1. As3Ga2In (Cc): r2SCAN with spin–orbit coupling (remark: The undoped crystal's own electrons and holes change the coefficient by 10 μV/K or more up to 10¹⁸ per cm³ at 900 K, and the second set's often at heavier doping and lower temperature too. Those values hang on the gap, and on giving electrons and holes the same relaxation time. r2SCAN usually makes a gap too narrow. HSE06 gives these bands a gap of 0.91 eV) undoped conductivity over relaxation time (best conducting, 300 K) 2e-05 ×10¹⁸ per Ω m s, undoped conductivity over relaxation time (best conducting, 600 K) 0.013 ×10¹⁸ per Ω m s, undoped conductivity over relaxation time (best conducting, 900 K) 0.15 ×10¹⁸ per Ω m s, undoped conductivity over relaxation time (second, 300 K) 1.9e-05 ×10¹⁸ per Ω m s, undoped conductivity over relaxation time (second, 600 K) 0.013 ×10¹⁸ per Ω m s, undoped conductivity over relaxation time (second, 900 K) 0.14 ×10¹⁸ per Ω m s
2. As3GeSi2 (C2/m): r2SCAN with spin–orbit coupling (remark: The undoped crystal's own electrons and holes change the coefficient by 10 μV/K or more up to 10¹⁸ per cm³ at 900 K, and the second set's often at heavier doping and lower temperature too. Those values hang on the gap, and on giving electrons and holes the same relaxation time. r2SCAN usually makes a gap too narrow. HSE06 gives these bands a gap of 1.24 eV) undoped conductivity over relaxation time (600 K) 0.0014 ×10¹⁸ per Ω m s, undoped conductivity over relaxation time (900 K) 0.044 ×10¹⁸ per Ω m s